r2SCAN+U predicts that CaCoZr(PO4)3 (R3c) (remark: without scattering by spins) has a lattice thermal conductivity along a at 300 K by the Boltzmann equation in r2SCAN+U of 1.55 W/(m K), a lattice thermal conductivity along b at 300 K by the Boltzmann equation in r2SCAN+U of 1.55 W/(m K), a lattice thermal conductivity along c at 300 K by the Boltzmann equation in r2SCAN+U of 1.30 W/(m K), a lattice thermal conductivity in its best direction at 300 K by the Boltzmann equation in r2SCAN+U of 1.55 W/(m K) and a mean lattice thermal conductivity with one isotope of each element at 300 K by the Boltzmann equation in r2SCAN+U of 1.47 W/(m K).